| formula | symmetry | case | method | surface ionization energy [eV] |
|---|---|---|---|---|
| (121) Ba3Si2B6O16 surface | P-1 | O termination above O and SiB2O5, from the bulk band edges | hybrid DFT (HSE06) | 7.6 |
| (100) HP2-silicon disulfide surface | - | 2 S termination above Si, from the bulk band edges | hybrid DFT (HSE06) | 7.7 |
| (110) ordered InSb0.5P0.5 surface | I-42d | - | r2SCAN+rVV10 | 5.1 |
| germanium phosphide (GeP) | R-3m | ultrathin sheet, 3 layers | r2SCAN+D3(BJ) | 5.1 |
| (010) ordered Hf0.5Ti0.5O2 surface | P-1 | O termination above O and Ti, from the bulk band edges | DFT (r2SCAN) | 7.9 |
| Y2MnO4(AsO4) | I-4m2 | (110) surface, ending in 2 O over YMn, from the bulk band edges | r2SCAN+U | 7.1 |
| (111) half-Heusler niobium iron antimonide surface | - | Nb termination above Fe, from the bulk band edges | hybrid DFT (HSE06) | 3.9 |
| (10-1) Na3Sr2CaIn3O9 surface | C2 | - | DFT (r2SCAN) | 4.6 |